Calculated properties

According to MACE-MPA-0 (machine-learned potential), BaSr2FeSn2O9 [P-3m1] has a unit cell volume of 205.3 Å³ and a number of atoms in the cell of 15. According to PBEsol, Tl2CdPbS4 [P4/nbm] has a unit cell volume (16 atoms) of 397.2 Å³ and a volume per atom of 24.82 Å³. At the r2SCAN level, ReAlSi [I4mm] shows a unit cell volume (Z = 2) of 80.82 Å³ and a volume per atom of 13.47 Å³. At the r2SCAN level, Be2B2O5 [Cmc21] shows a unit cell volume (36 atoms) of 257.4 Å³. At the PET-OMAD-S (machine-learned potential) level, ScBi3Se6 [P21/m] shows a unit cell volume (20 atoms) of 533.6 Å³ and a volume per atom of 26.68 Å³. At the PBEsol level, HfV2N [Cmmm] shows a unit cell volume (8 atoms) of 102.6 Å³. At the PBEsol level, Ru21B6Sn2 [Fm-3m] shows a unit cell volume of 1433 Å³, a number of formula units Z of 4 and a volume per atom of 12.35 Å³. According to r2SCAN, LaTh3Co8 [P-4m2] has a unit cell volume of 224.6 Å³ and a number of formula units Z of 1.